* VMgRbCl6 (C2): r2SCAN+U+rVV10 magnetic moment on the vanadium atom 1.75 μ_B
* C14H28N12O10 (P-1): r2SCAN+rVV10 electron effective mass along a direction 16° from [111] 2.3 m0, CB effective mass me* at 15° from the a* direction 3.2 m0, effective electron mass at 25° to the b* axis 8.1 m0
* C10H24CoN2O16S2 (P-1): r2SCAN+U+rVV10 [110] hole mass 2.9 m0
* ZnGaAlTe2Se2 (P1), electrons: r2SCAN + spin-orbit coupling (PF/τ)_max (300 K, abs(S) ≥ 100 μV/K) 3.3 ×10¹⁰ W/(m K² s), (PF/τ)_max (600 K, abs(S) ≥ 100 μV/K) 21 ×10¹⁰ W/(m K² s)